Sc4Zr5 [P-6m2] by r²SCAN → V/N 23.3 Å^3/atom
TaNi6Ga [P4/mmm], neutral missing Ta atom (v_Ta), 32-atom simulation cell, with respect to the elemental phases by r²SCAN → defect formation enthalpy ΔH_f 3.67 eV
ordered Rb0.5Li0.5AcS2 [Cmcm] by r2SCAN+rVV10 → energy above hull (E_hull) 26 meV/atom, crystal binding energy relative to isolated atoms 4.96 eV atom⁻¹, ρ 4.78 g/cm3, formation energy E_f calculated with spin–orbit coupling (SOC) -2.149 eV atom⁻¹
La4CuAu2Sb8 [I-42m] by r2SCAN+rVV10 → partial DOS of La 5d states at E_F per eV and La atom 0.25, partial DOS of La 4f states at E_F per eV and La atom 0.11, partial DOS of Cu 3d states at E_F per eV and Cu atom 0.12, partial DOS of Au 5d states at E_F per eV and Au atom 0.10, partial DOS of Sb 5s states at E_F per eV and Sb atom 0.029, partial DOS of Sb 5p states at E_F per eV and Sb atom 0.44